## As4 Te3 [R-3m], at a pressure of 1.5 GPa
rVV10 results
min. optical phonon freq. at Γ (imag. as negative): 39.32 cm^-1

## Al4 Nb1 Ti1 [F-43m]
r2SCAN meta-GGA results
min. optical phonon freq. at Γ (imag. as negative): 129.1 cm^-1

## Ge1 In1 Sb1 [P2_13]
r2SCAN meta-GGA results
min. optical phonon freq. at Γ (imag. as negative): 18.69 cm^-1

## S7 Sn4 Te1 [R3m]
r2SCAN meta-GGA results
min. optical phonon freq. at Γ (imag. as negative): 58.29 cm^-1